Simulation summary

[PET-OMat-S (machine-learned potential)] AgAu3Zr2 [P4mm]: volume of the unit cell (Z = 1) = 114.6 Å³
[r2SCAN meta-GGA] HfTi3N [Pmn21]: volume of the unit cell (10 atoms) = 155.5 Å³
[DFT-LDA] ZnMnTe2 [R3m] (remark: not the ground state): volume of the unit cell (hexagonal axes, 12 atoms) = 333.0 Å³, volume per atom = 27.75 Å³
[DFT (PBEsol)] α-U: volume of the unit cell = 76.25 Å³, number of atoms in the cell = 4
[TM] Os4Si3Ge [R3]: volume of the unit cell (hexagonal axes) = 325.1 Å³, number of formula units Z = 3
[HSE06+D3] ZrBr4 [P2/c]: volume of the unit cell (10 atoms) = 349.1 Å³
[HSE06 hybrid DFT] ferroelectric orthorhombic HfO2: volume of the unit cell (Z = 4) = 133.7 Å³, volume per atom = 11.14 Å³
[r2SCAN meta-GGA] Al2SnTe [I-42d]: volume of the unit cell = 485.6 Å³, number of atoms in the cell = 16, volume per atom = 30.35 Å³